Ba2VS2Se2 (I4/mmm) | PBEsol+SOC | calculated band gap E_g: 0.00 eV